Computed values

DFT (r2SCAN) run on HfMnCu4 (F-43m) finished: formation energy relative to the convex hull = 29 meV/atom, atomization energy per atom = 4.32 eV per atom, total density of states (TDOS) at E_F = 0.64 per eV per atom, unrenormalized Sommerfeld coefficient γ_0 = 9.06 mJ/(mol K²), density = 9.89 g cm⁻³, E_form (SOC) = -0.127 eV per atom
PBEsol+DMFT at 600 K with a fixed double counting run on La6FeTl2 (C2/m) finished: magnetic-ion contribution to the states at the poorer edge of the DMFT gap (0 if there is no gap or a wide band sets it) = 0.00 %, electronic heat capacity coefficient by DMFT = 15.84 mJ/(mol K²)
DFT (r2SCAN) run on La3Au4In2 (C2/m) finished: formation energy relative to the convex hull = 22 meV/atom, atomization energy per atom = 4.21 eV per atom, total density of states (TDOS) at E_F = 0.65 per eV per atom, unrenormalized Sommerfeld coefficient γ_0 = 13.77 mJ/(mol K²), density = 10.51 g cm⁻³, E_form (SOC) = -0.872 eV per atom
DFT (r2SCAN) run on La2Cu4AuSn3 (P-4m2) finished: formation energy relative to the convex hull = 39 meV/atom, atomization energy per atom = 4.16 eV per atom, total density of states (TDOS) at E_F = 0.44 per eV per atom, unrenormalized Sommerfeld coefficient γ_0 = 10.4 mJ/(mol K²), density = 8.62 g cm⁻³, E_form (SOC) = -0.500 eV per atom